[r2SCAN+rVV10] Rb2UTe4 [I4/mmm]: mean Bader basin volume V_Bader of Rb = 32.1 Å^3, mean Bader basin volume V_Bader of U = 20.8 Å^3, mean Bader basin volume V_Bader of Te = 53.6 Å^3
[r2SCAN] GaRh2Mg [P4/mmm]: mean Bader basin volume V_Bader of Mg = 4.8 Å^3, mean Bader basin volume V_Bader of Rh = 19.4 Å^3, mean Bader basin volume V_Bader of Ga = 12.0 Å^3
[r2SCAN] ZnMg2Y [F-43m]: mean Bader basin volume V_Bader of Y = 19.8 Å^3, mean Bader basin volume V_Bader of Mg = 15.4 Å^3, mean Bader basin volume V_Bader of Zn = 35.9 Å^3
[r2SCAN] Al3Ti2Hf4N3 [C2/c]: mean Bader basin volume V_Bader of Hf = 14.3 Å^3, mean Bader basin volume V_Bader of Ti = 10.4 Å^3, mean Bader basin volume V_Bader of Al = 21.4 Å^3, mean Bader basin volume V_Bader of N = 11.6 Å^3